When Br5PdRb2 (I4/mmm) is calculated with HSEsol, the unit-cell volume is 1108 Å³ and the number of formula units Z is 4.

We ran GGA-PBEsol on AlGaSeTe2 (Cm) and found that its cell volume (Z = 2) is 286.8 Å³.